{"formula": "lanthanum aluminum nitride LaAlN2", "sg": "P3121, #152", "xc": "r2SCAN+rVV10", "magnetic moment [μB/formula unit]": 0.00}
{"formula": "silver copper gallium fluoride AgCuGaF6", "sg": "C2/c, #15", "xc": "r2SCAN+U", "total spin moment [μB/formula unit]": 0.00}
{"formula": "K2CrOCl5", "sg": "Cm", "xc": "PBEsol+SOC", "remark": "another spin order may be lower", "total spin moment [μB per formula unit]": 1.00}
{"formula": "BaGe(BO3)2", "sg": "R-3c, #167", "xc": "r2SCAN+rVV10", "total magnetic moment per formula unit [μB]": 0.00}
{"formula": "Rb6NiPd2Cr6Te12", "sg": "Fmmm, #69", "xc": "r2SCAN+rVV10", "total magnetic moment [μB per formula unit]": 0.00}
{"formula": "B2SeS", "sg": "P2/m, #10", "xc": "hybrid DFT (HSE06)", "magnetic moment per formula unit [μB]": 0.00}
{"formula": "K6HCl3", "sg": "P3m1, #156", "xc": "r2SCAN+rVV10", "magnetic moment [μB per formula unit]": 0.00}
{"formula": "Cu4NiSi2S7", "sg": "C2, #5", "xc": "DFT (PBE)", "magnetic moment [μB/formula unit]": 0.00}
{"formula": "Nb-Mo-Al compound NbMo2Al", "sg": "P42/mmc, #131", "xc": "DFT (r2SCAN)", "magnetic moment [μB per formula unit]": 0.00}
{"formula": "Mn-Fe-Co compound MnFeCo2", "sg": "P4/mmm, #123", "xc": "SCAN", "total spin moment [μB per formula unit]": 9.21}
{"formula": "C10H10Cl10Cu3N2", "sg": "P-1", "xc": "r2SCAN+rVV10", "total magnetic moment per formula unit [μB]": 1.00}
{"formula": "thallium molybdenum oxide Tl2MoO6", "sg": "P21/c, #14", "xc": "DFT (r2SCAN)", "magnetic moment [μB per formula unit]": 0.00}